Simulation summary

hexagonal Zr6Ni2LiCu3Al6 (#174)
functional: DFT-PBEsol
unit cell volume (18 atoms): 290.3 Å³
volume per atom: 16.13 Å³

orthorhombic NaHgReO4 (#63)
functional: r2SCAN+rVV10
volume of the unit cell: 538.2 Å³
number of atoms in the cell: 28